{"formula": "gallium oxide", "sg": "R-3", "xc": "DFT (PBEsol)", "unit-cell volume (hexagonal axes, Z = 6) [Å³]": 306.0}
{"formula": "GaAlSbP", "sg": "Pm", "xc": "SevenNet-0 (machine-learned potential)", "unit-cell volume [Å³]": 396.9, "number of atoms in the cell": 16}
{"formula": "Sc2CrH6", "sg": "Fm-3m", "xc": "DFT (PBEsol)", "unit-cell volume [Å³]": 272.5, "number of formula units Z": 4, "volume per atom [Å³]": 7.569}
{"formula": "Y2AsBr3", "sg": "P4/mmm", "xc": "WC", "unit-cell volume (Z = 1) [Å³]": 177.8}
{"formula": "YMn3Hf3Ge6", "sg": "P6mm", "xc": "PET-OMat-S (machine-learned potential)", "unit-cell volume (13 atoms) [Å³]": 232.0, "volume per atom [Å³]": 17.84}
{"formula": "magnesium manganese silicate olivine", "xc": "r²SCAN+U", "unit-cell volume [Å³]": 309.7, "number of atoms in the cell": 28, "volume per atom [Å³]": 11.06}
{"formula": "MgSn4Se5", "sg": "R-3m", "xc": "PET-OMat-S (machine-learned potential)", "unit-cell volume (hexagonal axes, Z = 3) [Å³]": 795.4}
{"formula": "YHg", "sg": "R-3m", "xc": "DFT (PBEsol)", "unit-cell volume (hexagonal axes, 6 atoms) [Å³]": 160.8}
{"formula": "Li15Y3Cu2", "sg": "P4/mmm", "xc": "DFT (r2SCAN)", "unit-cell volume (Z = 1) [Å³]": 428.6}
{"formula": "AlBP2", "sg": "R3m", "xc": "DFT (LDA)", "unit-cell volume (hexagonal axes, Z = 3) [Å³]": 188.0}
{"formula": "RbKCoF4", "sg": "P-1", "xc": "PBE+U", "unit-cell volume (28 atoms) [Å³]": 473.5}
{"formula": "Cu2AgIn2Sn", "sg": "P-4m2", "xc": "DFT (PBEsol)", "unit-cell volume (6 atoms) [Å³]": 117.7}
{"formula": "ZrAg5O3", "sg": "P31m", "xc": "SevenNet-0 (machine-learned potential)", "unit-cell volume [Å³]": 143.1, "number of formula units Z": 1}
{"formula": "orthorhombic tungsten phosphide", "xc": "DFT (r2SCAN)", "unit-cell volume [Å³]": 116.3, "number of formula units Z": 4, "volume per atom [Å³]": 14.54}
{"formula": "Pb4CdS5", "sg": "R-3m", "xc": "revPBE0", "unit-cell volume (hexagonal axes) [Å³]": 770.7, "number of formula units Z": 3}
{"formula": "NiAuIn", "sg": "Imma", "xc": "OFR2", "unit-cell volume [Å³]": 216.1, "number of atoms in the cell": 12}
{"formula": "Al4Si3O12", "sg": "Pnma", "xc": "hybrid DFT (HSE06)", "unit-cell volume (76 atoms) [Å³]": 816.2}
{"formula": "Pb2Bi2S7", "sg": "Imma", "xc": "DFT (r2SCAN)", "unit-cell volume (Z = 4) [Å³]": 1173}
{"formula": "TbInO3", "sg": "P63cm", "xc": "rev-vdW-DF2", "unit-cell volume [Å³]": 427.8, "number of formula units Z": 6, "volume per atom [Å³]": 14.26}
{"formula": "BaCu2Si", "sg": "P63/mmc", "xc": "DFT (r2SCAN)", "unit-cell volume (8 atoms) [Å³]": 169.8}
{"formula": "CsRb3Cl4", "sg": "Im-3m", "xc": "r²SCAN+rVV10", "unit-cell volume [Å³]": 491.4, "number of formula units Z": 2}
{"formula": "Ni6BSi2", "sg": "P-62m", "xc": "PET-OMat-S (machine-learned potential)", "unit-cell volume (9 atoms) [Å³]": 92.41}
{"formula": "Li2ScTaS4", "sg": "P2/m", "xc": "DFT (PBE)", "unit-cell volume (8 atoms) [Å³]": 135.2, "volume per atom [Å³]": 16.90}
{"formula": "CuAl3P2Se2", "sg": "P-4m2", "xc": "DFT (r2SCAN)", "unit-cell volume [Å³]": 168.5, "number of atoms in the cell": 8}
{"formula": "rhodochrosite (manganese carbonate)", "xc": "DFT (r2SCAN)", "unit-cell volume (hexagonal axes, Z = 6) [Å³]": 306.3}
{"formula": "ilmenite-type zinc metagermanate", "xc": "PBE+U", "unit-cell volume (hexagonal axes, Z = 6) [Å³]": 313.2}
{"formula": "La3Rh8Sn", "sg": "R3m", "xc": "DFT (r2SCAN)", "unit-cell volume (hexagonal axes, 36 atoms) [Å³]": 659.5, "volume per atom [Å³]": 18.32}
{"formula": "AlOCl", "sg": "Pmmn", "xc": "DFT (LDA)", "unit-cell volume (6 atoms) [Å³]": 85.03}
{"formula": "Au2ZnSb", "sg": "R3m", "xc": "DFT (r2SCAN)", "unit-cell volume (hexagonal axes) [Å³]": 248.0, "number of atoms in the cell": 12}
{"formula": "AgIrF6", "sg": "P-1", "xc": "DFT (r2SCAN)", "unit-cell volume [Å³]": 115.7, "number of atoms in the cell": 8, "volume per atom [Å³]": 14.46}
{"formula": "zinc sulfate", "sg": "F-43m", "xc": "r²SCAN+rVV10", "unit-cell volume [Å³]": 469.9, "number of atoms in the cell": 24}
{"formula": "cubic mercury telluride", "sg": "F-43m", "xc": "TM", "unit-cell volume (8 atoms) [Å³]": 278.3}